Computed values

Task: estimate the r2SCAN + spin-orbit coupling result for n-type carriers in Ba2MgB6O12 (R-3).
Answer: highest power factor over relaxation time (300 K) 6.3 ×10¹⁰ W/(m K² s), highest power factor over relaxation time (600 K) 14 ×10¹⁰ W/(m K² s) and highest power factor over relaxation time (900 K) 21 ×10¹⁰ W/(m K² s)

Task: estimate the HSE06 + spin-orbit coupling result for holes in Sr2Zn(OH)6 (P21/c).
Answer: highest power factor over relaxation time (300 K) 7.6 ×10¹⁰ W/(m K² s)

Task: estimate the HSE06 + spin-orbit coupling result for hole carriers in Ba2Ag2TeSF2 (P4mm).
Answer: highest power factor over relaxation time (300 K) 5.4 ×10¹⁰ W/(m K² s), highest power factor over relaxation time (600 K) 17 ×10¹⁰ W/(m K² s) and highest power factor over relaxation time (900 K) 31 ×10¹⁰ W/(m K² s)

Q: What does HSE06 + spin-orbit coupling give for hole carriers in CuNbO3 (C2/m) (remark: The holes are so heavy that they may hop rather than move in bands, which the calculation assumes)?
A: The highest power factor over relaxation time (300 K) is 5.8 ×10¹⁰ W/(m K² s), the highest power factor over relaxation time (600 K) is 6.4 ×10¹⁰ W/(m K² s) and the highest power factor over relaxation time (900 K) is 6.4 ×10¹⁰ W/(m K² s).

Task: estimate the r2SCAN + spin-orbit coupling result for n-type carriers in ordered Mg0.5Zn0.5Te (P-4m2).
Answer: highest power factor over relaxation time (with a coefficient of at least 100 microvolt per K, 300 K) 1.7 ×10¹⁰ W/(m K² s), highest power factor over relaxation time (with a coefficient of at least 100 microvolt per K, 600 K) 14 ×10¹⁰ W/(m K² s) and highest power factor over relaxation time (with a coefficient of at least 100 microvolt per K, 900 K) 34 ×10¹⁰ W/(m K² s)

Q: What does HSE06 + spin-orbit coupling give for electrons in AgInSe2 (Pna21)?
A: The highest power factor over relaxation time (300 K) is 1.3 ×10¹⁰ W/(m K² s), the highest power factor over relaxation time (600 K) is 3.4 ×10¹⁰ W/(m K² s) and the highest power factor over relaxation time (900 K) is 6.1 ×10¹⁰ W/(m K² s).

Q: What does r2SCAN + spin-orbit coupling give for hole carriers in Cd2V2O7 (C2/m)?
A: The highest power factor over relaxation time (300 K) is 14 ×10¹⁰ W/(m K² s), the highest power factor over relaxation time (600 K) is 29 ×10¹⁰ W/(m K² s) and the highest power factor over relaxation time (900 K) is 33 ×10¹⁰ W/(m K² s).

Q: What does r2SCAN + spin-orbit coupling give for holes in Na8CeSi6O18 (R-3m) (remark: The holes are so heavy that they may hop rather than move in bands, which the calculation assumes)?
A: The highest power factor over relaxation time (300 K) is 6.9 ×10¹⁰ W/(m K² s), the highest power factor over relaxation time (600 K) is 8.8 ×10¹⁰ W/(m K² s) and the highest power factor over relaxation time (900 K) is 8.7 ×10¹⁰ W/(m K² s).

Q: What does r2SCAN + spin-orbit coupling give for hole carriers in Ba2SnTe2S2 (P21/m) (remark: The undoped crystal's own electrons and holes change the coefficient by 10 μV/K or more up to 10¹⁸ per cm³ at 900 K, and the second set's often at heavier doping and lower temperature too. Those values hang on the gap, and on giving electrons and holes the same relaxation time. r2SCAN usually makes a gap too narrow. HSE06 gives these bands a gap of 1.30 eV)?
A: The highest power factor over relaxation time (300 K) is 3.4 ×10¹⁰ W/(m K² s), the highest power factor over relaxation time (600 K) is 8.9 ×10¹⁰ W/(m K² s) and the highest power factor over relaxation time (900 K) is 14 ×10¹⁰ W/(m K² s).

Task: estimate the r2SCAN + spin-orbit coupling result for n-type carriers in BiAlS3 (P21/c).
Answer: highest power factor over relaxation time (300 K) 9.9 ×10¹⁰ W/(m K² s), highest power factor over relaxation time (600 K) 14 ×10¹⁰ W/(m K² s) and highest power factor over relaxation time (900 K) 15 ×10¹⁰ W/(m K² s)

Task: estimate the HSE06 + spin-orbit coupling result for n-type carriers in Heusler YPd2Bi.
Answer: highest power factor over relaxation time (300 K) 5.9 ×10¹⁰ W/(m K² s), highest power factor over relaxation time (600 K) 12 ×10¹⁰ W/(m K² s) and highest power factor over relaxation time (900 K) 12 ×10¹⁰ W/(m K² s)

Task: estimate the HSE06 + spin-orbit coupling result for hole carriers in ordered BeSnAs1.5P0.5 (C2).
Answer: highest power factor over relaxation time (300 K) 6.5 ×10¹⁰ W/(m K² s), highest power factor over relaxation time (600 K) 25 ×10¹⁰ W/(m K² s) and highest power factor over relaxation time (900 K) 52 ×10¹⁰ W/(m K² s)

Task: estimate the HSE06 + spin-orbit coupling result for hole carriers in ZnBeS2 (Pna21).
Answer: highest power factor over relaxation time (300 K) 8.7 ×10¹⁰ W/(m K² s), highest power factor over relaxation time (600 K) 29 ×10¹⁰ W/(m K² s) and highest power factor over relaxation time (900 K) 52 ×10¹⁰ W/(m K² s)

Q: What does r2SCAN + spin-orbit coupling give for hole carriers in Lu2O3 (Ia-3)?
A: The highest power factor over relaxation time (300 K) is 4.5 ×10¹⁰ W/(m K² s), the highest power factor over relaxation time (600 K) is 6.3 ×10¹⁰ W/(m K² s) and the highest power factor over relaxation time (900 K) is 7.0 ×10¹⁰ W/(m K² s).

Task: estimate the HSE06 + spin-orbit coupling result for n-type carriers in Sr2BN2F (Pnma).
Answer: highest power factor over relaxation time (300 K) 3.5 ×10¹⁰ W/(m K² s) and highest power factor over relaxation time (600 K) 12 ×10¹⁰ W/(m K² s)

Q: What does r2SCAN + spin-orbit coupling give for n-type carriers in Ge2SiS6 (Ibam)?
A: The highest power factor over relaxation time (300 K) is 13 ×10¹⁰ W/(m K² s), the highest power factor over relaxation time (600 K) is 25 ×10¹⁰ W/(m K² s) and the highest power factor over relaxation time (900 K) is 37 ×10¹⁰ W/(m K² s).